First-principles data

| Formula | Space group | Functional | Interband ε_2 averaged over 800–2500 nm |
|---|---|---|---|
| Ag₃Au₄Sn₂ | P1̄ | r²SCAN | 57 |
| ZrCuIn | Cmcm | r²SCAN | 25 |
| Sc₂Ti₂C₃ | C2/m | r²SCAN | 21 |
| ZrPt₃Al₂ | P6₃/mmc | r²SCAN | 28 |